Simulation summary

compound & space group & functional & unit cell volume (hexagonal axes) [Å³] & number of formula units Z \\
\hline
MgZnSe$_{2}$ & No. 160 & MACE-MPA-0 (machine-learned potential) & 305.7 & 3 \\